First-principles data

SnGe (space group F-43m) by AM05 => cell volume V (8 atoms) 231.5 Å³
triclinic vanadyl sulfate (space group P-1, triclinic) by r2SCAN+U => cell volume V 1434 Å³, number of atoms in the cell 112